Computed values

BaMgBiH in P4/nmm, no. 129 | SOGGA | unit cell volume (Z = 2): 198.9 Å³
Ga3AlAs4 in Amm2 | GFN1-xTB (tight binding) | unit cell volume: 374.4 Å³ | number of atoms in the cell: 16 | volume per atom: 23.40 Å³
BaSBr in C2/m, no. 12 | WC | unit cell volume: 389.4 Å³ | number of atoms in the cell: 12 | volume per atom: 32.45 Å³
PbGe5 in P-4m2 | HISS | unit cell volume (Z = 2): 300.5 Å³
AgBiO₂ in R3̄m, no. 166 | r²SCAN+rVV10 | unit cell volume (hexagonal axes, 12 atoms): 217.6 Å³
TeSe in C2, no. 5 | r²SCAN+D3(BJ) | unit cell volume: 365.3 Å³ | number of formula units Z: 6
Rb₂In₂(Te₄O₁₀)(TeO₃)₂ in P1̄, no. 2 | optB86b-vdW | unit cell volume (26 atoms): 449.8 Å³
LuPb₂ in I4/mmm, no. 139 | PBEsol | unit cell volume (6 atoms): 162.9 Å³ | volume per atom: 27.15 Å³
Mn₃Zn₂Ge₅ in Cmcm, no. 63 | r2SCAN | unit cell volume (160 atoms): 2771 Å³
Fe₇Ni₅ in Cmmm, no. 65 | r2SCAN | unit cell volume (Z = 2): 274.1 Å³
phenacite-type Li₂WO₄ | PET-OMATPES (a learned potential that was trained on r²SCAN), at its own relaxed structure and not DFT's | unit cell volume (hexagonal axes): 1692 Å³ | number of formula units Z: 18
3R-MoSe₂ | GFN1-xTB (tight binding) (remark: doubtful: it relaxed to a cell whose proportions differ from the given one's by over 8%) | unit cell volume (hexagonal axes): 181.5 Å³ | number of atoms in the cell: 9
TiBeC in P6₃/mmc, no. 194 | r2SCAN | unit cell volume (6 atoms): 51.78 Å³
PdSeO3 in C2/m | r²SCAN+rVV10 | unit cell volume: 290.6 Å³ | number of atoms in the cell: 20
B2 ScCu | r²SCANh | unit cell volume: 34.06 Å³ | number of formula units Z: 1
Cu₂ZnBr₄ in I4̄2m, no. 121 | GFN1-xTB (tight binding) | unit cell volume: 382.1 Å³ | number of formula units Z: 2